Simulation summary

| Compound | Space group | Theory | Cohesive energy [eV per atom] | expt. |
|---|---|---|---|---|
| palladium(II) selenide (PdSe) | P4_2/mbc | r2SCAN+rVV10 | 3.95 | - |
| rock-salt potassium iodide | - | DFT-r2SCAN | 2.76 | cohesive energy 125.1 kcal/mol |